1. Ti2Ta2Mo (C2/m): r2SCAN bare intraband plasma frequency ħω_p 4.79 eV, unscreened plasma energy (minimum over polarisation directions) 3.93 eV, lowest-energy plasmon 14.35 eV, plasmonic FOM (−Re ε/Im ε) at 633 nm 0.14, fraction of incident sunlight absorbed by an opaque specimen 38 %, fraction of daylight transmitted by a 10-nm-thick film 24 %
2. K₂TlC₂O₆ (C2/m): r2SCAN bare intraband plasma frequency ħω_p 2.20 eV, unscreened plasma energy (minimum over polarisation directions) 0.24 eV, lowest-energy plasmon 2.04 eV, onset of interband transitions 2.36 eV, transparency window width above the plasmon energy 0.32 eV, fraction of incident sunlight absorbed by an opaque specimen 75 %
3. In₂AuPtSr (P4/nmm): r2SCAN bare intraband plasma frequency ħω_p 4.79 eV, unscreened plasma energy (minimum over polarisation directions) 3.91 eV, lowest-energy plasmon 10.61 eV, plasmonic FOM (−Re ε/Im ε) at 633 nm 0.75, fraction of incident sunlight absorbed by an opaque specimen 30 %, fraction of daylight transmitted by a 10-nm-thick film 31 %
4. Ni₄LaP₂ (P4₂/mnm): r2SCAN bare intraband plasma frequency ħω_p 2.69 eV, unscreened plasma energy (minimum over polarisation directions) 2.51 eV, lowest-energy plasmon 16.04 eV, plasmonic FOM (−Re ε/Im ε) at 633 nm 0.01, fraction of incident sunlight absorbed by an opaque specimen 46 %, fraction of daylight transmitted by a 10-nm-thick film 33 %
5. AgPd₄La₂Si₃ (P4̄m2): r2SCAN bare intraband plasma frequency ħω_p 4.32 eV, unscreened plasma energy (minimum over polarisation directions) 3.35 eV, lowest-energy plasmon 13.19 eV, plasmonic FOM (−Re ε/Im ε) at 633 nm 0.13, fraction of incident sunlight absorbed by an opaque specimen 42 %, fraction of daylight transmitted by a 10-nm-thick film 36 %
6. Rh4Zn2GaGe (P4/mmm): r2SCAN bare intraband plasma frequency ħω_p 4.80 eV, unscreened plasma energy (minimum over polarisation directions) 4.73 eV, lowest-energy plasmon 19.44 eV, fraction of incident sunlight absorbed by an opaque specimen 47 %, fraction of daylight transmitted by a 10-nm-thick film 24 %, spectral extent of optical hyperbolicity 0.00 eV
7. Tc₂MnKO₈ (P3̄m1): r2SCAN bare intraband plasma frequency ħω_p 1.00 eV, unscreened plasma energy (minimum over polarisation directions) 0.37 eV, lowest-energy plasmon 0.76 eV, transparency window width above the plasmon energy 0.87 eV, fraction of incident sunlight absorbed by an opaque specimen 82 %, fraction of daylight transmitted by a 10-nm-thick film 90 %
8. IrFe₃ (R3̄m): r2SCAN bare intraband plasma frequency ħω_p 5.62 eV, unscreened plasma energy (minimum over polarisation directions) 5.29 eV, lowest-energy plasmon 14.29 eV, plasmonic FOM (−Re ε/Im ε) at 633 nm 0.27, fraction of incident sunlight absorbed by an opaque specimen 36 %, fraction of daylight transmitted by a 10-nm-thick film 23 %
9. HfY₂K₃S₆ (C2/m): r2SCAN bare intraband plasma frequency ħω_p 2.13 eV, unscreened plasma energy (minimum over polarisation directions) 1.28 eV, lowest-energy plasmon 1.15 eV, transparency window width above the plasmon energy 2.24 eV, fraction of incident sunlight absorbed by an opaque specimen 78 %, fraction of daylight transmitted by a 10-nm-thick film 92 %
10. Ti2Ta3W2 (C2/m): r2SCAN bare intraband plasma frequency ħω_p 4.89 eV, unscreened plasma energy (minimum over polarisation directions) 3.83 eV, lowest-energy plasmon 14.87 eV, plasmonic FOM (−Re ε/Im ε) at 633 nm 0.13, fraction of incident sunlight absorbed by an opaque specimen 37 %, fraction of daylight transmitted by a 10-nm-thick film 25 %
11. InGa3 (Fm-3m): r2SCAN bare intraband plasma frequency ħω_p 10.82 eV, lowest-energy plasmon 12.71 eV, plasmonic FOM (−Re ε/Im ε) at 633 nm 4.1, fraction of incident sunlight absorbed by an opaque specimen 7 %, fraction of daylight transmitted by a 10-nm-thick film 10 %, average interband ε₂ between 800 and 2500 nm 67
12. Ni₄LaP₁₂ (Im3̄): r2SCAN bare intraband plasma frequency ħω_p 3.29 eV, lowest-energy plasmon 17.95 eV, fraction of incident sunlight absorbed by an opaque specimen 44 %, fraction of daylight transmitted by a 10-nm-thick film 25 %, average interband ε₂ between 800 and 2500 nm 39